Formula	Space group	System	Theory	Remark	Result	experimental value
V₄C₂SSe	P6̄m2	-	PBEsol+DMFT	-	largest lasting moment of a d shell in the paramagnet 0.251 μB; largest instantaneous moment of a d shell 1.814 μB; mass enhancement of the quasiparticles 1.310	-
Ba2Zn6Sn3	P31m	-	optB86b-vdW	-	density of states within about 0.4 eV of the Fermi level 0.285 states/eV per atom	-
ZrW₂/4H-SiC(0001) Schottky junction	-	-	r2SCAN with HSE06 band edges	this method failed its lab check	electron barrier 1.13 eV; hole barrier 2.00 eV	-
BiAsTe₃	P2₁/m	-	HSE06+SOC	-	hole mass in the heaviest direction 2.3 m_e; hole density of states mass 1.9 m_e; effective density of valence states at 300 K 6.6e+19 per cm³	-
KTlBa₂Br₆	R3	-	PBEsol	without LO-TO splitting	highest zone-center phonon frequency 130 cm-1	-
Pt₃Pd₂Cu	P3̄m1	(101̄0) face, 4.7 Å thick	PBEsol	-	density of states within about 0.2 eV of the Fermi level 1.546 states/eV per atom	-
Ag₂Al₂SeS₃	C2	-	HSE06	-	computed band gap 2.95 eV	-
BeCd₃Se₂Te₂	Pmm2	-	r2SCAN	doubtful: two programs disagree under PBEsol	lattice constant c 12.49 Å	-
PtSi₃As₂	P1	missing As atom, 1a (0.94, 0.56, 0.59)	r2SCAN with HSE06 band edges	further charges may be stable	emission width at 300 K (hole capture at charge -1) 0.22 eV	-
SrY₂PtO₅	P4/mbm	-	r2SCAN	-	mean Bader charge (Sr) 1.62 e; mean Bader charge (Y) 2.19 e; mean Bader charge (Pt) 0.68 e; mean Bader charge (O) -1.34 e	-
vanadium tetrafluoride	C2/m	-	r2SCAN+U+rVV10	-	mean Bader charge (V) 2.41 e; mean Bader charge (F) -0.60 e	-
Ruddlesden–Popper Cs₂SnI₂Cl₂	-	free holes	HSE06+SOC	-	Seebeck coefficient at 600 K (doping 1e+18 per cm³) 490 μV/K; Seebeck coefficient at 600 K (doping 1e+19 per cm³) 292 μV/K; Seebeck coefficient at 600 K (doping 1e+20 per cm³) 102 μV/K	-
orthorhombic lanthanum cuprate	-	La-site K, on 1 of 8 sublattice sites	PBEsol	-	density of states within about 0.4 eV of the Fermi level 0.263 states/eV per atom	-
CsBa₂Br₅	P2₁/c	-	r2SCAN+rVV10	-	bulk over shear modulus 2.03; longitudinal sound speed 2.71 km/s; transverse sound speed 1.48 km/s; mean sound speed 1.65 km/s; Debye temperature 148 K; minimum lattice thermal conductivity 0.29 W/(m K)	-
CsLiNpO₃	Cmcm	-	r2SCAN	-	effective density of valence states at 300 K 8.2e+20 per cm³; distance to the next valence band of its spin 0.00 eV; distance to the valence top of the other spin 2.35 eV	-
CrMnB₃	Cmcm	-	r2SCAN	metallic, and in good metals electrons carry most of the heat	bulk over shear modulus 1.15; longitudinal sound speed 9.32 km/s; transverse sound speed 5.91 km/s; mean sound speed 6.50 km/s; Debye temperature 968 K; minimum lattice thermal conductivity 2.9 W/(m K)	-
NiP₂O₇	P1̄	-	r2SCAN+U	-	bulk modulus 47 GPa	-
SnGe2O6	C2/c	-	r2SCAN	-	elastic constant (C11) 138 GPa; elastic constant (C12) 57.0 GPa; elastic constant (C13) 19.4 GPa; elastic constant (C22) 147 GPa; elastic constant (C23) 55.4 GPa; elastic constant (C33) 158 GPa	-
TlCoMnCl₆	P1	-	HSE06	-	computed least direct gap 1.21 eV; computed band gap with spin-orbit coupling 1.07 eV	-
Fe5AlSi4	P4/mmm	(112) surface, no spin	r2SCAN	-	work function 4.84 eV	-
CdZn2Te3	Cc	Li on Zn's site, site 4a at 0.0 0.25 0.5	HSE06	-	transition level above valence band (0/-1) 0.06 eV; transition level below conduction band (0/-1) 1.96 eV	-
Ge₃Cl₅F	Cm	-	r2SCAN+rVV10	-	energy above hull 71 meV/atom; cohesive energy 3.28 eV/atom; density 2.95 g/cm³	-
Sc₂TiTaN₄	P2/m	-	r2SCAN	-	unscreened plasma energy of free electrons 6.05 eV; least unscreened plasma energy over polarisations 5.26 eV; lowest plasmon 15.33 eV; plasmonic quality −ε1/ε2 at 633 nm 1.9; sunlight absorbed by an opaque piece 31 %; daylight through a 10 nm film 66 %	-
NaInS₂	P3̄m1	-	r2SCAN	-	mean electron effective mass 0.53 m_e	-
TaRhNiZn	I4̄m2	-	PET-OMat-S (machine-learned potential)	-	shear modulus (Hill average) 65.86 GPa; Young's modulus (Hill average) 177.9 GPa; elastic constant C11 233.9 GPa; elastic constant C12 192.4 GPa; elastic constant C13 159.5 GPa; elastic constant C33 300.2 GPa	-
Ti6O	P-31m	(2-1-11) surface, ending in 3 Ti over O	r2SCAN	-	work function 3.89 eV	-
BiTeSe	C2/m	-	HSE06	-	computed least direct gap 0.58 eV; computed band gap with spin-orbit coupling 0.00 eV	-
BaSrFe₂O₆	P4/mmm	-	r2SCAN+U	-	formation energy -2.20 eV/atom	-
Cd₄TeSeS₂	I4̄2m	-	r2SCAN and r2SCAN+rVV10	-	largest Pockels coefficient 4.00 pm/V; largest n3r 63.9 pm/V; largest n3r over the permittivity along the field 6.51 pm/V	-
Sr₂Ag₄Sb₃As	P4̄m2	-	r2SCAN+rVV10	-	elastic constant (C11) 83.2 GPa; elastic constant (C12) 53.1 GPa; elastic constant (C13) 51.7 GPa; elastic constant (C33) 101 GPa; elastic constant (C44) 18.2 GPa; elastic constant (C66) 19.1 GPa	-
6H-zinc selenide	-	-	r2SCAN	-	energy above hull 0.0 meV/atom; cohesive energy 2.85 eV/atom; density 5.27 g/cm³	ZnSe (F-43m): cohesive energy 2.58 eV per atom; ZnSe (stilleite, cubic, F-43m): density 5.263 g/cm³ (298 K, X-ray cell volume)
Co₂MnTe₆	C2/m	-	r2SCAN+SOC	-	spin magnetisation 0.14 T	-